At the r2SCAN+U level, CuMgP2O7 (P-1) shows an average copper spin moment with its induced spin polarisation included of 1 μB.

At the DFT-HSE06 level, Mg3B3C3Bi (R3) shows a calculated Eg of 0.00 eV.

At the r2SCAN+rVV10 level, P4/mmm NbRu(101) on Fm-3m SnF3(110) (remark: this method failed a lab check: work of separation) shows an interfacial work of separation of 2.16 J m-2.

At the DFT-PBEsol level, the point defect As_Si in tetragonal Mg₂LaSi₂ (I4/mmm) (As doping level: 6.25%) shows a density of states within about 0.4 eV of the Fermi energy of 0.419 states/eV per atom.

At the DFT-r2SCAN level, Y3Ir2PdSn3 (P-62m) shows a mean Bader charge on yttrium atoms of 1.71 e, a mean Bader charge on iridium atoms of -1.85 e, a mean Bader charge on palladium atoms of -1.10 e and a mean Bader charge on tin atoms of -0.10 e.

According to DFT-r2SCAN, orthorhombic La₂FeCo₃ (Cmcm) has an elastic stiffness constant C11 of 103 GPa, an elastic stiffness constant C12 of 35.4 GPa, an elastic stiffness constant C13 of 59.1 GPa, an elastic stiffness constant C22 of 121 GPa, an elastic stiffness constant C23 of 33.7 GPa and an elastic stiffness constant C33 of 143 GPa.

At the DFT-r2SCAN level, orthorhombic MoW₂O₈ (Amm2) shows an a-axis lattice constant of 3.780 angstrom, a cell parameter along the b axis of 6.521 angstrom and a c-axis length of 10.17 angstrom.

At the DFT (LDA) level, orthorhombic tin(II) oxide (Pmn2₁) shows a lowest zone-center optical phonon frequency (negative if imaginary) of 100.2 cm-1.

According to DFT-r2SCAN, tetragonal CaPb₂SnTe₄ (P4/mmm) ((001) in-plane biaxial strain of -2.4%) (remark: doubtful) has a mean electronic dielectric constant ε∞ of 22.36 and a directionally averaged long-wavelength refractive index of 4.729.

At the DFT-HSE06 level, tetragonal Al₇NSb₆ (I4̄m2) shows an E_form of -0.19 eV/atom.

According to HSE06 + SOC, electrons in TaO2 (I41/a) has a largest ratio of power factor to scattering time at 300 K of 10 ×10¹⁰ W/(m K² s), a largest ratio of power factor to scattering time at 600 K of 32 ×10¹⁰ W/(m K² s) and a largest ratio of power factor to scattering time at 900 K of 57 ×10¹⁰ W/(m K² s).

At the DFT-r2SCAN level, monoclinic LuAg(SO₄)₂ (P2₁/m) shows a main component Vzz of the EFG tensor at Ag of 8.51 ×10²¹ V/m², a η of the EFG at Ag of 0.80, a main component Vzz of the EFG tensor at Lu of 13.5 ×10²¹ V/m², a η of the EFG at Lu of 0.49, a magnitude of CQ(Lu) of 1138 MHz and a highest Lu NQR frequency of 238 MHz.

At the HSE06+BSE level, CsHBr2 (I4/mcm) (+2.25% shear strain between [110] and [001]) shows a binding energy of the lowest Q = 0 exciton of 0.842 eV and a refractive index at 589 nm including excitonic effects of 1.853.

According to DFT-r2SCAN, orthorhombic TaW₃ (Immm) has an αV/3 at 300 K of 4.5 ×10⁻⁶ K⁻¹, a linear thermal expansivity α averaged over the range 300–1000 K of 4.7 ×10⁻⁶ K⁻¹, a mean linear CTE at 300 K (full QHA) of 4.6 ×10⁻⁶ K⁻¹, a mean Gruneisen coefficient γ(300 K) of 1.59, an isochoric temperature derivative of pressure at 300 K of 3.9 MPa/K and a zero-point volume expansion of 0.17 % of volume.

According to r2SCAN + SOC, holes in Ag2InGaS4 (I-4) (remark: The undoped crystal's own electrons and holes change the coefficient by 10 μV/K or more up to 10¹⁸ per cm³ at 900 K, and the second set's often at heavier doping and lower temperature too. Those values hang on the gap, and on giving electrons and holes the same relaxation time. r2SCAN usually makes a gap too narrow. HSE06 gives these bands a gap of 1.83 eV) has a thermopower at 300 K for a doping level of 1e+18 cm⁻³ of 559 μV/K, a thermopower at 300 K for a doping level of 1e+19 cm⁻³ of 366 μV/K, a thermopower at 300 K for a doping level of 1e+20 cm⁻³ of 200 μV/K and a thermopower at 300 K for a doping level of 1e+21 cm⁻³ of 84 μV/K.

According to DFT-r2SCAN, orthorhombic CaNbO₃ (Pnma) (absolute temperature 600 K) has a phononic part of the thermal conductivity of 3.0 W/m-K, a monoisotopic lattice thermal conductivity of 3.1 W/m-K, a lattice thermal conductivity κL for 100 nm grains of 2.7 W/m-K, a lattice contribution to the thermal diffusivity of 0.96 mm²/s, an isochoric heat capacity Cv of 3.19 MJ/(m³ K) and a heat-capacity-weighted anharmonic linewidth (% of frequency) of 4.9.